DFT results

r²SCAN run on Li2LaTa2O7 (space group I4/mmm, No. 139) finished: bulk modulus = 115 GPa
r²SCAN run on Mn2Ge(10-10) (space group P-62m, No. 189), 11.1 Å thick finished: specific surface energy = 1.59 J m-2
r2SCAN+rVV10 shifted to the HSE06 gap run on Cs4IrO4 (space group I4/m, No. 87) finished: calculated onset–gap separation (E_onset − E_gap) = 0.60 eV, direct optical absorption onset E_onset at 10 μm⁻¹ = 3.03 eV, α_direct at λ = 589 nm = 0.00 per μm, maximum theoretical PV efficiency for a 0.5-micrometer-thick absorber (direct absorption only) = 2.5 %
r²SCAN run on La2PtGa5 (space group Cmcm, No. 63) finished: ρλ product along the least favorable axis = 37.6 ×10⁻¹⁶ Ω m²
PBEsol+DMFT run on NbMnFeAl(110) (space group F-43m, No. 216), 4.2 Å thick finished: maximum long-time d-shell magnetic moment in the paramagnetic phase = 2.244 μ_B, max. instantaneous d moment = 2.790 μ_B
r²SCAN run on ordered Ba0.2Sr0.8O (space group C2/m, No. 12) finished: m*_DOS (electrons) = 0.77 mₑ, effective density of states for electrons at T = 300 K = 1.7e+19 cm^-3, energy of the next conduction band above the lowest one = 1.61 eV, effective hole mass = 2.5 mₑ, m*_DOS,h = 6.3 mₑ, effective density of states for holes at T = 300 K = 4e+20 cm^-3
r²SCAN run on Ca2PdAl6 (space group P-3m1, No. 164) finished: mean Bader basin volume V_Bader of Ca = 14.1 Å³, mean Bader basin volume V_Bader of Pd = 31.5 Å³, mean Bader basin volume V_Bader of Al = 19.5 Å³
HSE run on AgInTe2(110) (I-42d)/InGaSb2(112) (P-4m2) [zincblende (110)] heterojunction, coincidence cell 2 (remark: not checked against measurements) finished: valence band offset E_v(AgInTe2) − E_v(InGaSb2) = -0.54 eV, conduction band offset E_c(AgInTe2) − E_c(InGaSb2) = 0.15 eV